Calculated properties

RbBrF (I4/mmm) / r2SCAN+rVV10 / volume: 26 Å³/atom